Calculated properties

BiCu3S3 (space group P2_12_12_1, No. 19) by optB86b-vdW → unit cell volume (Z = 4) 519.4 Å³
Sc2PtSn (space group Fm-3m, No. 225) by r²SCAN → volume of the conventional unit cell (Z = 4) 321.0 Å³
KScZr2O6 (space group P4/mmm, No. 123) by GGA-PBEsol → conventional cell volume 133.3 Å³, number of formula units Z 1
ScCuAl (space group Amm2) by r²SCAN → unit-cell volume 388.6 Å³, number of atoms in the cell 24